We ran r²SCAN+rVV10 on C16H18FN (space group C2) and found that its number of electrons in occupied 2p states per F atom is 5.3 and its barycentre of the filled part of the F 2p band referenced to the valence band edge Ev is -6.29 eV.